PaUO₄Cl₂ (space group P2₁/m)
functional: r2SCAN+rVV10
unit-cell volume: 309.1 Å³
number of atoms in the cell: 16

C₈H₁₂O₅ (space group P1̄)
functional: r2SCAN+rVV10
unit cell volume: 419.0 Å³
number of formula units Z: 2
volume per atom: 8.380 Å³

lithium peroxide (space group C2/m)
functional: r2SCAN+D4
volume of the conventional unit cell: 69.59 Å³
number of atoms in the cell: 8

Ag2In2GaSn3 (space group C222)
functional: r²SCAN
volume of the unit cell (Z = 2): 372.9 Å³

silica (space group I4̄)
functional: GGA-PBE
cell volume (24 atoms): 395.4 Å³
volume per atom: 16.47 Å³

TaNi (space group P4/nmm)
functional: vdW-DF2
unit cell volume (Z = 2): 61.95 Å³

Ca₃GeN (space group Pm3̄m)
functional: r²SCAN
conventional cell volume (Z = 1): 110.0 Å³

LiAg2 (space group P2/m)
functional: MACE-MPA-0 (machine-learned potential)
unit cell volume (6 atoms): 102.1 Å³